Simulation summary

iridium(IV) sulfide (space group Fd-3m)
functional: r²SCAN
mass density: 7.21 g/cc
energy above the lowest-energy combination of other phases: 211 meV per atom
cohesion energy: 4.65 eV per atom
electronic DOS g(EF): 1.22 per eV per atom
measured: IrS2 (Pnma): density 8.43 g/cm³ (300 K), cohesive energy 4.77 eV per atom

TiTaNb2N4 (space group P4mm)
functional: r²SCAN
mass density: 9.364 g/cc
mean distance to the closest neighbouring atom: 2.175 Å
cell length a: 3.058 Å
c-axis lattice parameter: 8.926 Å
average distance from the Ti site to its 6 nearest neighbors: 2.176 Å

(SCl3)(BF4) (space group P-1)
functional: r2SCAN+D4
mass density: 2.33 g/cc
energy above the lowest-energy combination of other phases: -33 meV per atom

PbThF6 (space group P2_1/m)
functional: r2SCAN+rVV10
mass density: 8.27 g/cc
cohesion energy: 5.64 eV per atom

Pd3Pb2S2 (space group Cmcm)
functional: r²SCAN
mass density: 9.01 g/cc
energy above the lowest-energy combination of other phases: 15 meV per atom
cohesion energy: 3.89 eV per atom
electronic DOS g(EF): 0.22 per eV per atom
measured: Pd3Pb2S2 (laflammeite, monoclinic): density 9.41 g/cm³ (natural mineral, calculated from X-ray cell)

LiVMoO4 (space group Imma)
functional: r²SCAN
mass density: 4.94 g/cc
cohesion energy: 5.61 eV per atom

Zr3Si3N8 (space group P-6)
functional: GGA-PBE
mass density: 4.022 g/cc
mean distance to the closest neighbouring atom: 1.843 Å
cell length a: 8.405 Å
c-axis lattice parameter: 3.171 Å
average distance from the Zr site to its 4 nearest neighbors: 2.048 Å

MnGeO4 (space group Cmmm)
functional: r2SCAN+U
mass density: 5.70 g/cc
energy above the lowest-energy combination of other phases: 0 meV per atom